First-principles data

orpiment (As2S3) in P21/c (on the r2SCAN+rVV10 structure) was studied in r²SCAN+rVV10 with independent particles and HSE06's gap, where absorption reaches 1 per μm (remark: by direct transitions alone, 0.22 eV above the indirect gap), where its calculated E_g,opt equals 2.94 eV. As measured, As2S3 (P21/c) has a band gap of 2.5 eV (monoclinic).